[DFT (r2SCAN)] Gd2YN3 (P-3m1): onset of interband transitions = 0.36 eV, solar absorptivity of the opaque material = 72 %, light transmittance τ_v of a 10 nm layer = 57 %, spectral width of the indefinite-permittivity range = 0.00 eV, average interband dielectric loss factor ε″ over the 800–2500 nm band = 5.1
[r2SCAN+rVV10] WMoTe2S2 (P-6m2): onset of interband transitions = 1.08 eV, solar absorptivity of the opaque material = 60 %, light transmittance τ_v of a 10 nm layer = 34 %, spectral width of the indefinite-permittivity range = 0.00 eV, average interband dielectric loss factor ε″ over the 800–2500 nm band = 2.3